Within DFT (r2SCAN), Y3Cu4Ge2Si2 (space group Immm) is found to have an interband ε2 (3 eV) of 17 and an interband ε2 (5 eV) of 9.7.